DFT results

r2SCAN meta-GGA predicts that B6C [R-3m, #166] (at T = 600 K) has a wavenumber below which modes carry 50% of the heat in a polycrystal with 100 nm grains of 256 cm-1 and a wavenumber below which modes carry 90% of the heat in a polycrystal with 100 nm grains of 536 cm-1.
r2SCAN meta-GGA predicts that K2NiP2 [Cmcm, #63] (remark: without LO-TO splitting) has an ω_max(Γ) of 503 cm-1.
SevenNet-0 (machine-learned potential) predicts that IrPt12Ga3 [P4/mmm] has a V/N of 15.4 Å3/atom.
HSE06 with spin–orbit coupling predicts that Na2PdSe2 [Cmc2_1, #36] has an undoped electrical conductivity over relaxation time at 900 K of 0.0011 ×10¹⁸ per Ω m s.
r2SCAN meta-GGA gives HoRhZn [Pnma, #62] an elastic modulus c11 of 159 GPa, an elastic modulus c12 of 96.7 GPa, an elastic modulus c13 of 76.9 GPa, an elastic modulus c22 of 137 GPa, an elastic modulus c23 of 107 GPa and an elastic modulus c33 of 170 GPa.
HSE06 with spin–orbit coupling gives electrons in SnB4O7 [Pmn21] a thermoelectric power (TEP) at 300 K with doping of 1e+18 per cubic centimetre of -438 uV/K, a thermoelectric power (TEP) at 300 K with doping of 1e+19 per cubic centimetre of -244 uV/K and a thermoelectric power (TEP) at 300 K with doping of 1e+20 per cubic centimetre of -88 uV/K.
r2SCAN meta-GGA predicts that SrPd3In2 [P6/mmm, #191] has a real relative permittivity (n² − k²) at 633 nm of -9.8 and an imaginary part of the dielectric function at 633 nm of 13.
HSE06 hybrid DFT predicts that wurtz-stannite Ag2CdGeS4 has a calculated VBM–CBM gap of 1.76 eV. When Ag2CdGeS4 (orthorhombic, Pna2_1, Pna21) is measured, the band gap is 2.32 eV.
r2SCAN+rVV10 predicts that C12H12N2O8S [P-1, #2] has a ΔE_hull of 184 meV/atom, a cohesive energy (E_coh) of 4.98 eV/atom and a theoretical density of 1.76 g/cm³.
r2SCAN meta-GGA predicts that ScMgGa3 [Cmcm, #63] has a CIE 1976 lightness of 81, a CIELAB red-green coordinate a* of 3, a color parameter b* of -2 and a CIELAB chroma C* of 4.
r2SCAN meta-GGA predicts that HfRh5Al4 [P4/mmm, #123] has a shear modulus of 108 GPa, a Young's modulus E of 277 GPa, a Poisson's ratio of 0.28, a theoretical density of 9.51 g/cm³, an incompressibility K of 210 GPa and a universal anisotropy index A^U of 0.08.
r2SCAN meta-GGA gives CsLiSO4 [Pnma, #62] an avg. Bader charge (Cs) of 0.91 e, an avg. Bader charge (Li) of 0.91 e, an avg. Bader charge (S) of 4.10 e and an avg. Bader charge (O) of -1.48 e.
r2SCAN meta-GGA gives P2Te2O9 [Cc] (at 600 K) a single-grain lattice thermal conductivity κl (a axis, 100 nm grain) of 1.6 W/m-K, an intragranular κ_lat along the b axis (grain size 100 nm) of 1.1 W/m-K and a κL along c in a single 100 nm grain of 1.1 W/m-K.
r2SCAN meta-GGA gives Ag3SbBr2F6 [C2/m, #12] an electron effective mass of 0.45 m_e.
r2SCAN+U gives CeAc3O6 [R-3, #148] a net magnetization of 0.10 μB/atom.
r2SCAN meta-GGA predicts that NaSnF5 [C2/c, #15] has a ΔE_hull of 0.0 meV/atom, a cohesive energy (E_coh) of 4.07 eV/atom, a theoretical density of 3.59 g/cm³ and a SOC-corrected formation energy of -2.822 eV/atom.